Simulation summary

rhombohedral MgAsSe3 [R-3] / r²SCAN+rVV10 / shear modulus G: 18.1 GPa / tensile modulus: 44.7 GPa / transverse contraction ratio: 0.23 / ρ: 4.49 g/cc / bulk modulus of elasticity: 23.5 GPa / universal anisotropy index A^U: 3.0
ZnIn2SnSb4 [I-42m], interstitial H / the study of a defect in HSE06 (with r²SCAN's lattice and size correction) / E_f(H_i⁺, E_F = E_VBM) from HSE06 referenced to H2(g): 1.17 eV
orthorhombic Ba3TaAs3O [Pnma], calculated at 300 K / r²SCAN+rVV10 / lattice thermal conductivity κ_L in the a direction: 2.5 W/(m·K) / lattice thermal conductivity along [010]: 2.2 W/(m·K) / κ_L along c: 1.3 W/(m·K)
monoclinic Ti3NiPd3As4 [Pm] / DFT (r2SCAN) / electric field gradient V_zz at Ni: 0.73 ×10²¹ V/m² / quadrupole asymmetry parameter for nickel: 0.16 / Ni quadrupolar coupling constant C_Q (absolute value): 2.87 MHz / maximum nickel nuclear quadrupole resonance (NQR) frequency: 1.44 MHz
tetragonal ordered Mg0.5Zn0.5Te [P-4m2], calculated at 300 K / r²SCAN+rVV10 / median mean free path of heat carriers: 220 nm / median v_g (heat carriers): 1.9 km/s / median heat-carrier lifetime: 110 ps
Ba2PtAs2 [C2/m] / r²SCAN+rVV10 / shear modulus G: 28.4 GPa / tensile modulus: 72.6 GPa / transverse contraction ratio: 0.28 / ρ: 7.21 g/cc / bulk modulus of elasticity: 54.6 GPa / universal anisotropy index A^U: 0.21
Pbam Ca2SnO4(010) on I-42d AgAlTe2(103) / r²SCAN+rVV10 / work of separation: 1.37 J/m2 / shortest distance across the interface: 1.82 angstrom / interface dipole: -2.82 eV
hexagonal Y3Ir2In3 [P-62m] / PBEsol + spin-orbit coupling / plasma energy ħω_p: 3.4 eV / v_F,rms: 0.39 ×10⁶ m/s / ħω_ln: 9.4 meV / root-mean-square phonon energy ħω_2 weighted by electron–phonon coupling: 12 meV / λ⟨(ħω)²⟩: 81 meV² / phonon energy at which the cumulative electron-phonon coupling λ(ω) reaches half its total: 9.7 meV